First-principles data

Task: estimate the PBEsol+DMFT result for monoclinic C₆Hf₃N₂V₄Zr (space group Pm).
Answer: Sommerfeld constant 14.69 mJ/(mol K²)

Task: estimate the PBEsol+DMFT result for rhombohedral Co₄Ga₃Zn (space group R3̄m).
Answer: Sommerfeld constant 9.176 mJ/(mol K²)

Task: estimate the PBEsol+DMFT result for Ta3Ni (space group Pm-3n).
Answer: Sommerfeld constant 8.064 mJ/(mol K²)

Task: estimate the PBEsol+DMFT result for Co2PtCu (space group Pmmm).
Answer: Sommerfeld constant 79.28 mJ/(mol K²)

Task: estimate the PBEsol+DMFT result for hexagonal Sn₂V (space group P6₄22).
Answer: Sommerfeld constant 18.123 mJ/(mol K²)

Task: estimate the PBEsol+DMFT result for cubic PtRhScZn (space group F4̄3m).
Answer: Sommerfeld constant 4.996 mJ/(mol K²)

Q: What does PBEsol+DMFT give for monoclinic S₂Se₂SnTi (space group Cm)?
A: The Sommerfeld constant is 3.588 mJ/(mol K²).

Task: estimate the PBEsol+DMFT result for a trigonal Al₃CoCu₂(112̄0) slab (space group P3m1) (d_slab = 5.4 Å).
Answer: Sommerfeld constant 24.756 mJ/(mol K²)

Task: estimate the PBEsol+DMFT result for a (0001)-oriented film of Fe₆Ge₄Mg (ca. 13 Å thick, in the ordered crystal's own setting, outermost Ge sites occupied by Sn).
Answer: Sommerfeld constant 224.9 mJ/(mol K²)

Q: What does PBEsol+DMFT give for hexagonal GeMn₃ (space group P6₃/mmc)?
A: The Sommerfeld constant is 75.12 mJ/(mol K²).
Measurements on GeMn3 (phase not stated) find a Sommerfeld coefficient of 22.48 mJ/(mol K²) (single crystal, fit over 2-15 K, low-temperature specific heat).

Q: What does PBEsol+DMFT give for cubic Ni₅PdSe₈ (space group F4̄3m)?
A: The Sommerfeld constant is 26.60 mJ/(mol K²).

Task: estimate the PBEsol+DMFT result for FeC2 (space group Pnnm) (on the lattice of FeN2).
Answer: Sommerfeld constant 11.676 mJ/(mol K²)

Q: What does PBEsol+DMFT give for orthorhombic CdCo₆Si₃Zn₂ (space group Cmmm)?
A: The Sommerfeld constant is 22.54 mJ/(mol K²).

Q: What does PBEsol+DMFT give for TaTiN2 (space group Cmc21)?
A: The Sommerfeld constant is 6.700 mJ/(mol K²).

Q: What does PBEsol+DMFT give for NbOs3 (space group Pm-3m)?
A: The Sommerfeld constant is 9.980 mJ/(mol K²).

Task: estimate the PBEsol+DMFT result for an atomically thin sheet of monoclinic MoNbSe₆W (space group Cm) (1 layer thick).
Answer: Sommerfeld constant 17.046 mJ/(mol K²)

Task: estimate the PBEsol+DMFT result for ZrRuIrSi2 (space group I-4m2) (on the lattice of ZrRuCoSi2).
Answer: Sommerfeld constant 5.065 mJ/(mol K²)

Q: What does PBEsol+DMFT give for trigonal Co₂In₃ (space group P3̄m1)?
A: The Sommerfeld constant is 23.740 mJ/(mol K²).

Q: What does PBEsol+DMFT give for a monoclinic Cu₂RhSe₄(001) slab (space group P2/m) (d_slab = 17.1 Å)?
A: The Sommerfeld constant is 7.168 mJ/(mol K²).

Q: What does PBEsol+DMFT give for tetragonal CrFe₂Ru (space group P4/mmm) (ε_[110] = +2.4%, uniaxial)?
A: The Sommerfeld constant is 21.052 mJ/(mol K²).

Task: estimate the PBEsol+DMFT result for L12 Co₃Ti (space group Pm3̄m).
Answer: Sommerfeld constant 24.808 mJ/(mol K²)

Task: estimate the PBEsol+DMFT result for hexagonal HfPTi (space group P6̄2m).
Answer: Sommerfeld constant 5.667 mJ/(mol K²)

Task: estimate the PBEsol+DMFT result for an orthorhombic InPd₂(001) slab (space group Pnma) (d_slab = 12.4 Å).
Answer: Sommerfeld constant 2.247 mJ/(mol K²)

Q: What does PBEsol+DMFT give for monoclinic IrNb (space group P2₁/m)?
A: The Sommerfeld constant is 3.392 mJ/(mol K²).